Computed values

With DFT (r2SCAN), we obtain for Pb-doped NiAl (Pb on 2/10 Al sites) (remark: it fails the test of stability) a reaction volume change ΔV/V0 (elements → compound) of -12.7 %, an energy of formation ΔEf of -0.381 eV/atom and an energy above competing phases of 0.18 eV/atom. Calculations on Pd-doped AuIn₂ (Pd on 3/7 Au sites) with DFT (r2SCAN) yield a reaction volume change ΔV/V0 (elements → compound) of -0.945 %, an energy of formation ΔEf of -0.394 eV/atom and an energy above competing phases of -0.0033 eV/atom. With DFT (r2SCAN), we obtain for the Co₂Al₅ crystal a reaction volume change ΔV/V0 (elements → compound) of -6.42 %, an energy of formation ΔEf of -281.4 kJ/mol, an energy above competing phases of -30.8 kJ/mol, an elastic modulus (E) of 232 GPa, a bulk modulus (K) of 139 GPa and an elastic shear modulus of 95 GPa. Calculations on Sb-doped Ni₃Sn₄ (Sb on 6/12 Sn sites) with DFT (r2SCAN) yield a reaction volume change ΔV/V0 (elements → compound) of -15.5 %, an energy of formation ΔEf of -0.191 eV/atom and an energy above competing phases of 0.049 eV/atom. Calculations on Cu7In3 with DFT (r2SCAN) yield a reaction volume change ΔV/V0 (elements → compound) of -9.40 %, an energy of formation ΔEf of -36.6 kJ/mol and an energy above competing phases of -15 kJ/mol. With DFT (r2SCAN), we obtain for Cu-doped Pt₅Al₃ (Cu on 2/20 Pt sites) a reaction volume change ΔV/V0 (elements → compound) of -6.22 %, an energy of formation ΔEf of -0.9178 eV/atom and an energy above competing phases of 0.0132 eV/atom. With DFT (r2SCAN), we obtain for AuPb2 with Co on 1 of 8 Au sites a reaction volume change ΔV/V0 (elements → compound) of -1.73 %, an energy of formation ΔEf of -0.0306 eV/atom and an energy above competing phases of 0.0414 eV/atom. Calculations on Ga-doped Cu₃Sn (Ga on 1/10 Sn sites) with DFT (r2SCAN) yield a reaction volume change ΔV/V0 (elements → compound) of -9.33 %, an energy of formation ΔEf of -0.0098 eV/atom and an energy above competing phases of 0.0230 eV/atom. Calculations on Ag9In4 with Cu on 7 of 36 Ag sites and Zn on 3 of 16 In sites with DFT (r2SCAN) yield a reaction volume change ΔV/V0 (elements → compound) of -5.94 %, an energy of formation ΔEf of -0.0432 eV/atom and an energy above competing phases of 0.015 eV/atom. Calculations on the Ni₃Sn crystal with DFT (r2SCAN) yield a reaction volume change ΔV/V0 (elements → compound) of -15.1 %, an energy of formation ΔEf of -62.0 kJ/mol and an energy above competing phases of 2.20 kJ/mol. Calculations on doubly substituted NiSb₂ (Ni → Ag at 2 of 8 Ni sites, Sb → In at 8 of 16 Sb sites) with DFT (r2SCAN) (remark: it fails the test of stability) yield a reaction volume change ΔV/V0 (elements → compound) of -6.54 %, an energy of formation ΔEf of -0.126 eV/atom and an energy above competing phases of 0.097 eV/atom. Calculations on Co-doped Cu₅Sn₄ (Co on 2/15 Cu sites) with DFT (r2SCAN) yield a reaction volume change ΔV/V0 (elements → compound) of -7.68 %, an energy of formation ΔEf of -0.0357 eV/atom and an energy above competing phases of 0.010 eV/atom. Calculations on the Ni₅Al₃ crystal with DFT (r2SCAN) yield a reaction volume change ΔV/V0 (elements → compound) of -9.59 %, an energy of formation ΔEf of -432.0 kJ/mol and an energy above competing phases of -6.80 kJ/mol. With DFT (r2SCAN), we obtain for doubly substituted Pd₂Sn (Pd → Ni at 8 of 16 Pd sites, Sn → Bi at 4 of 8 Sn sites) (remark: it fails the test of stability) a reaction volume change ΔV/V0 (elements → compound) of -16.4 %, an energy of formation ΔEf of -0.168 eV/atom and an energy above competing phases of 0.13 eV/atom. Calculations on doubly substituted PtSn (Pt → Zn at 1 of 10 Pt sites, Sn → In at 3 of 10 Sn sites) with DFT (r2SCAN) yield a reaction volume change ΔV/V0 (elements → compound) of -3.70 %, an energy of formation ΔEf of -0.606 eV/atom and an energy above competing phases of 0.037 eV/atom. With DFT (r2SCAN), we obtain for doubly substituted Pt₃Sn (Pt → Ag at 7 of 15 Pt sites, Sn → Sb at 2 of 5 Sn sites) (remark: it fails the test of stability) a reaction volume change ΔV/V0 (elements → compound) of -7.19 %, an energy of formation ΔEf of -0.181 eV/atom and an energy above competing phases of 0.13 eV/atom.